Computed values

compound; space group; method; result
monoclinic Ag2K2TeO6; C2/m, monoclinic; r2SCAN; "cell volume 348.0 Å³; number of atoms in the cell 22"
orthorhombic CoCu2HoRa2O7; Pmmm, orthorhombic; r²SCAN+U; "cell volume 181.3 Å³; number of formula units Z 1"
trigonal Mo2Nb2S7Se; P3m1, trigonal; GFN1-xTB (tight binding); "cell volume 205.3 Å³; number of atoms in the cell 12"
rhombohedral Tc6MoC; R-3, rhombohedral; r2SCAN; "cell volume (hexagonal axes) 322.1 Å³; number of formula units Z 3"
orthorhombic CaB2C6; Amm2, orthorhombic; r²SCAN+rVV10; "cell volume (Z = 2) 204.5 Å³; volume per atom 11.36 Å³"
hexagonal SnTaCu; P6_3/mmc, hexagonal; PET-OMat-S (machine-learned potential); "cell volume 103.4 Å³; number of formula units Z 2"
Li3BaGe2; C2/m; r2SCAN; cell volume (Z = 4) 509.3 Å³
Zr2V2CN; P2/m; HSEsol; cell volume (Z = 1) 78.44 Å³